DFT results

crystal & space group & theory & result \\
\hline
AlMgP$_{8}$ & P-1 & DFT (r2SCAN) & maximum phonon frequency ω$_{max}$ at the Gamma point (no NAC) 443 cm^-1; lowest optic-mode frequency ω$_{opt}$,min 115 cm^-1; RMS phonon frequency 301 cm^-1 \\
CaClO$_{3}$V & Pnma & DFT (r2SCAN) & maximum phonon frequency ω$_{max}$ at the Gamma point (no NAC) 1049 cm^-1; position of the strongest Raman peak between 120 and 400 cm⁻¹ 136 cm^-1; Raman efficiency of the most intense line between 120 and 400 cm⁻¹ 791.7 10⁻⁹ per cm and steradian; Raman efficiency summed over all non-longitudinal modes between 120 and 400 cm⁻¹ 1326.9 10⁻⁹ per cm and steradian; peak area of the strongest Raman mode in the 120–400 cm⁻¹ region normalized to the area of the entire spectrum 39 % \\